[r2SCAN] Ca12Be17O29 in F-43m: shortest Be–O bond length = 1.54 Å, shortest Ca–O bond length = 2.33 Å
[r2SCAN] PuSi(001) slab in Pnma, PuSi termination above PuSi: outward displacement of the outermost Pu atoms relative to the slab centre = -0.03 Å, outward displacement of the outermost Si atoms relative to the slab centre = -0.10 Å
[r2SCAN + spin-orbit coupling] GaCr3VTe8 in R3m: magnetocrystalline anisotropy constant = 1.87 MJ/m³, E_MAE = 1.0 meV per magnetic atom, magnetic anisotropy field H_K = 14 T, κ (magnetic hardness) = 4.57, upper bound on (BH)_max = 22 kJ/m³, spin magnetization = 0.34 T
[r2SCAN+rVV10] monolayer GeS on Cr(110) (remark: the sheet didn't stay whole): W_ad (unrelaxed) = 5.175 J/m2, contact work function = 5.178 eV, sheet-induced vacuum level shift = 0.528 eV
[LDA] Sc2CaSnO6 in R3: electron band mass = 0.59 m_0
[r2SCAN with HSE06 band edges] witherite (BaCO3), K substituting for Ba (remark: further charges may be stable): number of unpaired electrons in the 0 charge state = 1, number of unpaired electrons in the -1 charge state = 0.00
[r2SCAN] Ca2Zn7Al in P-4m2: magnitude of the Al quadrupole coupling constant = 3.48 MHz, highest NQR transition frequency for Al = 1.04 MHz
[GFN1-xTB (tight binding)] Si3CGe2 in I-4m2, -2.4% uniaxial strain parallel to [110]: lowest zone-center optical phonon frequency (negative if imaginary) = 84.19 1/cm
[r2SCAN] Ca4Mg3H14 in P-62m (remark: signs depend on the cell's orientation): r11 = 0.58 pm/V
[PET-OMat-S (machine-learned potential)] Mg2ZnO3 in P4/nmm, +3% uniaxial strain parallel to [100]: lattice thermal conductivity at room temperature, averaged over x, y and z = 7.248 W m⁻¹ K⁻¹, lattice thermal conductivity perpendicular to the c axis at room temperature = 7.835 W m⁻¹ K⁻¹, κ_L,c(300 K) = 6.075 W m⁻¹ K⁻¹, directionally averaged lattice thermal conductivity at room temperature without isotope scattering = 7.358 W m⁻¹ K⁻¹
[r2SCAN+rVV10 and r2SCAN] BaAu2GeSe2S2 in C2: C44 = 8.1 GPa, C55 = 13.6 GPa, C66 = 8.8 GPa, C15 = -13.5 GPa, C25 = 2.4 GPa, C35 = -8.5 GPa
[r2SCAN] chalcopyrite CuAlS2 in I-42d: total magnetic moment per atom = 0.00 Bohr magnetons per atom